* C13H15ClO7 (P1): r²SCAN+rVV10 V_zz at the Cl nucleus 33.3 ×10²¹ V/m², EFG asymmetry parameter η at the Cl site 0.05, size of the Cl NMR quadrupolar coupling C_Q 65.8 MHz, highest-frequency Cl NQR line 32.9 MHz
* ZnNiSnO4 (Imma): r²SCAN+U calculated band gap E_g 1.56 eV